DFT results

NaPbTiOsO6 (F-43m, No. 216) by r2SCAN+rVV10 => magnetic moment per formula unit 0.00 μB
CsNiCl3 (P63/mmc, No. 194) by HSE06 (remark: other calculations of this phase find no net moment) => magnetic moment per formula unit 2.0 μB
Ti2Nb3 (I4/mmm, No. 139) by PBE => magnetic moment per formula unit 0.00 μB
Ni2Pd5O12 (P2/m, No. 10) by r2SCAN+U => magnetic moment per formula unit 0.00 μB
PuBr3-type NdBr3 by mTASK (remark: other calculations of this phase find no net moment) => magnetic moment per formula unit 3.0 μB
Co2AuSn (P4/mmm, No. 123) by PBEsol (remark: another spin order may be lower) => magnetic moment per formula unit 1.21 μB
Mg2CuAs2O8 (P-1) by PBEsol+SOC (remark: other calculations of this phase find no net moment) => magnetic moment per formula unit 1.00 μB
NdBi11SbOSe7 (Cm) by r2SCAN (remark: 4f moments left out) => magnetic moment per formula unit 0.00 μB
YAl3Ge3 (P63/mmc, No. 194) by r2SCAN => magnetic moment per formula unit 0.00 μB
Co2GaB2 (Immm, No. 71) by r2SCAN (remark: the magnetic order is undecided) => magnetic moment per formula unit 0.00 μB
B1 YS by r2SCAN => magnetic moment per formula unit 0.00 μB
Ca4Y2WO8F4 (P-1, No. 2) by r2SCAN+rVV10 => magnetic moment per formula unit 0.00 μB
ZrRuN (P4/nmm, No. 129) by HSEsol (remark: another spin order may be lower) => magnetic moment per formula unit 0.77 μB
PbCdI4 (P2/m, No. 10) by vdW-DF-cx => magnetic moment per formula unit 0.00 μB
CsV(C2O4)2·6H2O (C2/m, No. 12) by r2SCAN+U+rVV10 => magnetic moment per formula unit 2.00 μB
Ti4V4CN7 (Amm2) by PBEsol (remark: doubtful; another spin order may be lower) => magnetic moment per formula unit 1.59 μB
Mg5HgGa3Al (P4mm, No. 99) by r2SCAN => magnetic moment per formula unit 0.00 μB
SrRh2Ga2 (I4/mmm, No. 139) by r2SCAN => magnetic moment per formula unit 0.00 μB
Sr2RuNbO6 (P4/mmm, No. 123) by PBE => magnetic moment per formula unit 0.50 μB
LiMgH3 (R3c, No. 161) by r2SCAN => magnetic moment per formula unit 0.00 μB
CoAgAl2 (P4/mmm, No. 123) by r2SCAN (remark: other calculations of this phase find no net moment) => magnetic moment per formula unit 0.60 μB
Li4CoFeS4 (I222, No. 23) by r2SCAN => magnetic moment per formula unit 0.00 μB
CaLaBiFeO6 (Pc) by r2SCAN+U => magnetic moment per formula unit 4.06 μB
LaMnOsO6 (P312) by r2SCAN => magnetic moment per formula unit 0.00 μB